Calculated properties

Co2B (space group I4/mcm), dilute Sn solute by DFT (r2SCAN) (remark: it replaces Co) → heat of solution at saturation 2.60 eV, change of volume 9.1 Å³ per solute atom
Ga2SeS (space group Pm) by TASK → hole mass (harmonic mean over directions) 0.492 m_e
Ti3Co2Si3 (space group Cmcm), +1.2% strain applied along the [010] axis by DFT (r2SCAN) → longest distance from Co to its first shell of neighbours 2.332 Å, mean transverse strain -0.346 %
BiSc2TaO8 (space group Cmmm) by DFT (r2SCAN) → electron Frohlich coupling 1.58, electron polaron binding 112 meV, electron polaron mass 0.59 m_e, hole Frohlich coupling 3.05, hole polaron binding 225 meV, hole polaron mass 3.6 m_e
HgMn3S2Te2 (space group R3m), on the lattice of HgZn3S2Te2 by r2SCAN+rVV10 → net magnetic moment 1.85 μB per atom
Ca2SCl2 (space group R-3m), sheet, 3L by DFT (PBEsol) → calculated band gap 3.61 eV
TiMoCo (space group P3m1) by mBEEF → net magnetic moment 0.56 μB per atom
WSeTe/PtSeTe heterobilayer by HSE06 with r2SCAN's spin-orbit shift → calculated lower sheet's gap 1.131 eV, calculated upper sheet's gap 1.493 eV
C7H7BN2O (space group P21/c) by r2SCAN+rVV10 → volume 9.0 Å³ per atom
InGaS3 (space group Cmc2_1), absolute temperature 300 K by r2SCAN+rVV10 → median free path (heat carriers) 110 nm, median speed (heat carriers) 2.4 km/s, median lifetime (heat carriers) 38 ps
PtAg3 (space group P6_3/mmc), initial space group P63/mmc by PET-OMAD-S (machine-learned potential) → formation energy 0.20 eV per atom
SrPdS2 (space group I41/amd) by r2SCAN+rVV10, harmonic → lowest optical phonon at Γ (negative if imaginary) by r2SCAN 66 cm⁻¹, highest phonon at Γ without the LO shift by r2SCAN 346 cm⁻¹, lowest phonon among the waves that double the cell (negative if imaginary) by r2SCAN 48 cm⁻¹, most imaginary phonon (negative, or 0 if there is none) by r2SCAN 0 cm⁻¹, top of the phonon spectrum by r2SCAN 346 cm⁻¹, mean phonon frequency by r2SCAN 193 cm⁻¹